| formula | method | remark | result |
|---|---|---|---|
| amorphous Hf70Al23Ta7 oxide | r2SCAN+rVV10 | a learned potential made the glass | density 8.12 g/cm³ |
| a-S-Se-Ga-Si (25.2 at.% Se, 11 at.% Ga and 5 at.% Si, balance S) | a learned potential | - | density 2.807 g/cm³; number density 35.338 atoms/nm³; mean coordination 2.365 |